First-principles data

Compound; Symmetry; Functional; Result
C8H4Cl12CuN6; P-1, triclinic; r²SCAN+rVV10; "DOS effective mass md* of the conduction band 10 m0; NC (300 K) 8.4e+20 cm^-3; energy separation to the next conduction band of the same spin 0.73 eV; separation between the spin-up and spin-down conduction band minima 0.67 eV; hole density-of-states effective mass 13 m0; NV (300 K) 1.1e+21 cm^-3"
Cu2CrSiS4; I-42m, tetragonal; DFT-r2SCAN; "DOS effective mass md* of the conduction band 2.1 m0; NC (300 K) 7.5e+19 cm^-3; energy separation to the next conduction band of the same spin 1.49 eV; hole effective mass mp* 0.69 m0; hole density-of-states effective mass 0.90 m0; NV (300 K) 2.1e+19 cm^-3"
Mg2CdS3; Fdd2, orthorhombic; DFT-r2SCAN; "DOS effective mass md* of the conduction band 0.27 m0; NC (300 K) 3.5e+18 cm^-3; splitting between the lowest and second-lowest conduction bands 0.92 eV; hole effective mass mp* 1.5 m0; hole density-of-states effective mass 3.4 m0; NV (300 K) 1.5e+20 cm^-3"
C8H12CdN6O4S2; P21/c, monoclinic; r²SCAN+rVV10; "DOS effective mass md* of the conduction band 3.4 m0; NC (300 K) 1.5e+20 cm^-3; splitting between the lowest and second-lowest conduction bands 0.00 eV; hole effective mass mp* 5.1 m0; hole density-of-states effective mass 5.8 m0; NV (300 K) 3.5e+20 cm^-3"
Y2O2IBr; P4mm, tetragonal; r²SCAN+rVV10; "DOS effective mass md* of the conduction band 4.0 m0; NC (300 K) 2e+20 cm^-3; splitting between the lowest and second-lowest conduction bands 0.19 eV; hole effective mass mp* 0.78 m0; hole density-of-states effective mass 4.5 m0; NV (300 K) 2.4e+20 cm^-3"
KNa2O(OH); I4mm; DFT-r2SCAN; "DOS effective mass md* of the conduction band 0.41 m0; NC (300 K) 6.6e+18 cm^-3; splitting between the lowest and second-lowest conduction bands 3.15 eV; hole effective mass mp* 4.5 m0; hole density-of-states effective mass 24 m0; NV (300 K) 2.9e+21 cm^-3"
NaDySiO4; Pnma; DFT-r2SCAN; "DOS effective mass md* of the conduction band 0.51 m0; NC (300 K) 9.2e+18 cm^-3; splitting between the lowest and second-lowest conduction bands 0.92 eV; hole effective mass mp* 3.2 m0; hole density-of-states effective mass 6.7 m0; NV (300 K) 4.4e+20 cm^-3"
Cs2PbGeO4; Pmmn; DFT-r2SCAN; "DOS effective mass md* of the conduction band 2.8 m0; NC (300 K) 1.2e+20 cm^-3; splitting between the lowest and second-lowest conduction bands 0.00 eV; hole effective mass mp* 1.2 m0; hole density-of-states effective mass 8.6 m0; NV (300 K) 6.3e+20 cm^-3"
C16H8O3; P-1, triclinic; r²SCAN+rVV10; "DOS effective mass md* of the conduction band 9.1 m0; NC (300 K) 6.9e+20 cm^-3; splitting between the lowest and second-lowest conduction bands 0.00 eV; hole effective mass mp* 1.9 m0; hole density-of-states effective mass 3.5 m0; NV (300 K) 1.7e+20 cm^-3"
Cs2PbCl2F2; I4/mmm, tetragonal; r²SCAN+rVV10; "DOS effective mass md* of the conduction band 1.0 m0; NC (300 K) 2.6e+19 cm^-3; splitting between the lowest and second-lowest conduction bands 0.06 eV; hole effective mass mp* 0.74 m0; hole density-of-states effective mass 1.8 m0; NV (300 K) 5.9e+19 cm^-3"
FrSrAs; P4/nmm, tetragonal; r²SCAN+rVV10; "DOS effective mass md* of the conduction band 0.20 m0; NC (300 K) 2.3e+18 cm^-3; splitting between the lowest and second-lowest conduction bands 0.46 eV; hole effective mass mp* 1.0 m0; hole density-of-states effective mass 2.7 m0; NV (300 K) 1.1e+20 cm^-3"
KEuCu2F8; I422; DFT-r2SCAN; "DOS effective mass md* of the conduction band 10 m0; NC (300 K) 8.3e+20 cm^-3; energy separation to the next conduction band of the same spin 4.78 eV; separation between the spin-up and spin-down conduction band minima 1.57 eV; hole effective mass mp* 23 m0; hole density-of-states effective mass 20 m0"
CsTl2NbF8; P2/m, monoclinic; DFT-r2SCAN; "DOS effective mass md* of the conduction band 12 m0; NC (300 K) 1e+21 cm^-3; splitting between the lowest and second-lowest conduction bands 0.01 eV; hole effective mass mp* 3.0 m0; hole density-of-states effective mass 4.0 m0; NV (300 K) 2e+20 cm^-3"
PrNdO2Br2; P4mm; r²SCAN+rVV10; "DOS effective mass md* of the conduction band 0.52 m0; NC (300 K) 9.4e+18 cm^-3; splitting between the lowest and second-lowest conduction bands 0.10 eV; hole effective mass mp* 1.5 m0; hole density-of-states effective mass 2.9 m0; NV (300 K) 1.3e+20 cm^-3"
Rb3Ca2I2Cl5; I4/mmm, tetragonal; r²SCAN+rVV10; "DOS effective mass md* of the conduction band 0.38 m0; NC (300 K) 5.9e+18 cm^-3; splitting between the lowest and second-lowest conduction bands 0.14 eV; hole effective mass mp* 4.0 m0; hole density-of-states effective mass 6.7 m0; NV (300 K) 4.3e+20 cm^-3"
LiDyRhSb; F-43m; DFT-r2SCAN; "DOS effective mass md* of the conduction band 1.4 m0; NC (300 K) 4.1e+19 cm^-3; splitting between the lowest and second-lowest conduction bands 0.79 eV; hole effective mass mp* 0.32 m0; hole density-of-states effective mass 1.9 m0; NV (300 K) 6.5e+19 cm^-3"
C4H8N16O2; P-1; r²SCAN+rVV10; "DOS effective mass md* of the conduction band 9.3 m0; NC (300 K) 7.1e+20 cm^-3; splitting between the lowest and second-lowest conduction bands 0.02 eV; hole effective mass mp* 7.6 m0; hole density-of-states effective mass 8.2 m0; NV (300 K) 5.9e+20 cm^-3"
Na3Bi2ScSe6; C2/m, monoclinic; r²SCAN+rVV10; "DOS effective mass md* of the conduction band 1.2 m0; NC (300 K) 3.1e+19 cm^-3; splitting between the lowest and second-lowest conduction bands 0.50 eV; hole effective mass mp* 0.48 m0; hole density-of-states effective mass 0.87 m0; NV (300 K) 2e+19 cm^-3"
KLiBe2F6; C2/c, monoclinic; DFT-r2SCAN; "DOS effective mass md* of the conduction band 0.63 m0; NC (300 K) 1.2e+19 cm^-3; splitting between the lowest and second-lowest conduction bands 2.54 eV; hole effective mass mp* 9.7 m0; hole density-of-states effective mass 14 m0; NV (300 K) 1.3e+21 cm^-3"
Ba4ErRu3O12; Cm; DFT-r2SCAN; "DOS effective mass md* of the conduction band 7.2 m0; NC (300 K) 4.9e+20 cm^-3; energy separation to the next conduction band of the same spin 0.04 eV; hole effective mass mp* 20 m0; hole density-of-states effective mass 9.2 m0; NV (300 K) 7e+20 cm^-3"
FeSn2V3(PO4)6; P1, triclinic; r²SCAN+U; "DOS effective mass md* of the conduction band 9.9 m0; NC (300 K) 7.8e+20 cm^-3; energy separation to the next conduction band of the same spin 0.01 eV; hole density-of-states effective mass 15 m0; NV (300 K) 1.5e+21 cm^-3; E(VB) − E(VB−1) in the spin channel of the valence-band maximum 0.07 eV"
Gd5As2O10Br; C2/m, monoclinic; DFT-r2SCAN; "DOS effective mass md* of the conduction band 2.1 m0; NC (300 K) 7.6e+19 cm^-3; energy separation to the next conduction band of the same spin 0.05 eV; hole effective mass mp* 7.2 m0; hole density-of-states effective mass 11 m0; NV (300 K) 9.7e+20 cm^-3"
KSrMnCl6; C2/c, monoclinic; r²SCAN+U+rVV10; "DOS effective mass md* of the conduction band 8.0 m0; NC (300 K) 5.7e+20 cm^-3; energy separation to the next conduction band of the same spin 0.00 eV; separation between the spin-up and spin-down conduction band minima 2.68 eV; hole effective mass mp* 21 m0; hole density-of-states effective mass 11 m0"
β-HgS; -; HSE06 with spin–orbit coupling; "DOS effective mass md* of the conduction band 0.047 m0; NC (300 K) 2.5e+17 cm^-3; hole effective mass mp* 0.71 m0; hole density-of-states effective mass 1.1 m0; NV (300 K) 2.8e+19 cm^-3"